| crystal | space group | theory | result | observed |
|---|---|---|---|---|
| MoTaBa2O6 | No. 225 | DFT-HSE06 | maximum absolute local magnetic moment on Mo (atomic-sphere integration) 1.64 μ_B | - |
| CoYB2 | No. 62 | DFT-HSE06 | maximum absolute local magnetic moment on Co (atomic-sphere integration) 1.43 μ_B | - |
| Re2Yb3O10 | No. 12 | DFT-HSE06 | maximum absolute local magnetic moment on Yb (atomic-sphere integration) 0.97 μ_B; maximum absolute local magnetic moment on Re (atomic-sphere integration) 0.17 μ_B | - |
| CoNa6Br6Cl2 | No. 166 | DFT-HSE06 | maximum absolute local magnetic moment on Co (atomic-sphere integration) 2.71 μ_B | - |
| C4H6CuO6 | No. 14 | DFT-HSE06 | maximum absolute local magnetic moment on Cu (atomic-sphere integration) 0.78 μ_B | - |
| MnBa2B6O12 | No. 148 | DFT-HSE06 | maximum absolute local magnetic moment on Mn (atomic-sphere integration) 4.33 μ_B | - |
| Fe3Br8 | No. 12 | DFT-HSE06 | maximum absolute local magnetic moment on Fe (atomic-sphere integration) 3.88 μ_B; maximum absolute local magnetic moment on Br (atomic-sphere integration) 0.18 μ_B | - |
| FeCaKCl5 | No. 15 | DFT-HSE06 | maximum absolute local magnetic moment on Fe (atomic-sphere integration) 3.51 μ_B | - |
| ScCoSr2O5 | No. 4 | DFT-HSE06 | maximum absolute local magnetic moment on Co (atomic-sphere integration) 2.81 μ_B; maximum absolute local magnetic moment on O (atomic-sphere integration) 0.31 μ_B | - |
| Fe2PbCl8 | No. 12 | DFT-HSE06 | maximum absolute local magnetic moment on Fe (atomic-sphere integration) 3.91 μ_B; maximum absolute local magnetic moment on Cl (atomic-sphere integration) 0.17 μ_B | - |
| Sr2InIrO6 | Fm-3m | DFT-HSE06 | maximum absolute local magnetic moment on Ir (atomic-sphere integration) 0.92 μ_B; maximum absolute local magnetic moment on O (atomic-sphere integration) 0.10 μ_B | - |
| Cu2BiO4 | No. 88 | DFT-HSE06 | maximum absolute local magnetic moment on Cu (atomic-sphere integration) 0.70 μ_B | - |
| MoSc2Na2O6 | No. 12 | DFT-HSE06 | maximum absolute local magnetic moment on Mo (atomic-sphere integration) 1.10 μ_B | - |
| BaMo2P4O14 | No. 15 | DFT-HSE06 | maximum absolute local magnetic moment on Mo (atomic-sphere integration) 1.77 μ_B | - |
| Fe2Mo3O12 | Pbcn | DFT-HSE06 | maximum absolute local magnetic moment on Fe (atomic-sphere integration) 4.07 μ_B | Fe2Mo3O12 (P21/c): ordered moment 4.34 μB (for Fe, neutron diffraction) |
| C22H30CuN4O14S2 | P-1 | DFT-HSE06 | maximum absolute local magnetic moment on Cu (atomic-sphere integration) 0.71 μ_B | - |
| Pa2RaS5 | No. 140 | DFT-HSE06 | maximum absolute local magnetic moment on Pa (atomic-sphere integration) 0.83 μ_B | - |
| BaF3 | No. 166 | DFT-HSE06 | maximum absolute local magnetic moment on F (atomic-sphere integration) 0.68 μ_B | - |
| Pd3MnO6 | No. 65 | DFT-HSE06 | maximum absolute local magnetic moment on Mn (atomic-sphere integration) 4.24 μ_B | - |
| TiIn2KBr6 | No. 2 | DFT-HSE06 | maximum absolute local magnetic moment on Ti (atomic-sphere integration) 0.86 μ_B | - |
| Ni3TeO8 | No. 3 | DFT-HSE06 | maximum absolute local magnetic moment on Ni (atomic-sphere integration) 1.38 μ_B; maximum absolute local magnetic moment on O (atomic-sphere integration) 0.78 μ_B | - |
| K2VBr4Cl2 | C2/m | DFT-HSE06 | maximum absolute local magnetic moment on V (atomic-sphere integration) 0.96 μ_B | - |
| Cr4Bi3LaO12 | No. 6 | DFT-HSE06 | maximum absolute local magnetic moment on Cr (atomic-sphere integration) 2.43 μ_B | - |
| OsAlCoO6 | No. 163 | DFT-HSE06 | maximum absolute local magnetic moment on Co (atomic-sphere integration) 2.68 μ_B; maximum absolute local magnetic moment on Os (atomic-sphere integration) 0.62 μ_B | - |
| HgCu2O3 | No. 59 | DFT-HSE06 | maximum absolute local magnetic moment on Cu (atomic-sphere integration) 0.69 μ_B | - |
| NbO2 | Pbca | DFT-HSE06 | maximum absolute local magnetic moment on Nb (atomic-sphere integration) 0.46 μ_B | - |
| AgB2F8 | No. 12 | DFT-HSE06 | maximum absolute local magnetic moment on Ag (atomic-sphere integration) 0.67 μ_B | - |
| Cr4O7 | No. 2 | DFT-HSE06 | maximum absolute local magnetic moment on Cr (atomic-sphere integration) 2.29 μ_B; maximum absolute local magnetic moment on O (atomic-sphere integration) 0.26 μ_B | - |
| UBe2RbCl8 | No. 148 | DFT-HSE06 | maximum absolute local magnetic moment on U (atomic-sphere integration) 2.74 μ_B | - |
| Nb2CuSe4S2 | No. 12 | DFT-HSE06 | maximum absolute local magnetic moment on Cu (atomic-sphere integration) 0.32 μ_B; maximum absolute local magnetic moment on Se (atomic-sphere integration) 0.11 μ_B | - |
| VMg3Rb4F12 | No. 229 | DFT-HSE06 | maximum absolute local magnetic moment on V (atomic-sphere integration) 2.29 μ_B | - |
| SrPt2O6 | P-31m | DFT-HSE06 | maximum absolute local magnetic moment on Pt (atomic-sphere integration) 0.32 μ_B; maximum absolute local magnetic moment on O (atomic-sphere integration) 0.18 μ_B | - |